{"formula": "MoCr3Rh4", "sg": "#139", "xc": "r²SCAN", "maximum ρλ over the transport axes [×10⁻¹⁶ Ω m²]": 14.9}
{"formula": "ScHf3", "sg": "#25", "xc": "r²SCAN", "electric field gradient Vzz at Sc [×10²¹ V/m²]": 1.89, "ηQ(Sc)": 0.89, "abs(CQ) for Sc [MHz]": 10.1, "highest Sc NQR frequency [MHz]": 1.98}